In experiments on Sb2Te3 (R-3m), the heat capacity is 128.7 J/(mol K) (298.15 K). Within r2SCAN+rVV10, antimony(III) telluride (Sb2Te3) [C2/m, monoclinic] is found to have a molar heat capacity at constant volume at 50 K of 73.5 J/(mol K), a molar heat capacity at constant volume at 100 K of 106.0 J/(mol K), a molar heat capacity at constant volume at 200 K of 119.5 J/(mol K), a molar heat capacity at constant volume at 298 K of 122.5 J/(mol K), a molar heat capacity at constant volume at 600 K of 124.0 J/(mol K) and a molar heat capacity at constant volume at 1000 K of 124.5 J/(mol K).
Sc2Ni3Pt3 [Pmmm, orthorhombic] was studied in r²SCAN, where its distance to the convex hull equals 2 meV atom⁻¹, its atomization energy per atom equals 5.69 eV atom⁻¹, its density of states at the Fermi energy equals 0.53 per eV per atom, its γ_bare equals 9.92 mJ/(mol K²), its mass per unit volume equals 12.45 g cm⁻³ and its ΔHf (incl. SOC) equals -0.793 eV atom⁻¹.